DFT results

CuIO6Sr (space group R3, no. 146) by DFT-r2SCAN => unit cell volume (hexagonal axes, 27 atoms) 396.9 Å³, volume per atom 14.70 Å³
iron monoantimonide (FeSb) (space group P6_3/mmc, no. 194) by DFT-PBEsol => unit cell volume 66.84 Å³, number of formula units Z 2
C2GePb3 (space group P3m1, no. 156) by DFT-PBE => unit cell volume (6 atoms) 140.5 Å³
CoPtCu2 (space group Cmmm) by MACE-MPA-0 (machine-learned potential) => cell volume 103.4 Å³, number of formula units Z 2, volume per atom 12.92 Å³